When YbSe (Fm-3m) is measured, the formation enthalpy is -443.9 kJ/mol, or -2.3 eV/atom (298 K, mean of second and third law, EuSe thermal functions used, Knudsen weight loss). Calculations on rock-salt YbSe [Fm-3m] with vdW-DF3-opt2 yield a formation energy of -1.99 eV per atom. Calculations on As1 Mg1 Na1 O4 [I-4, #82] (at 5 GPa) with HSE06+BSE yield a binding energy of the lowest direct exciton of 1.739 eV, an energy of the lowest bright exciton of 5.423 eV and a refractive index at 589 nm with excitons of 1.660.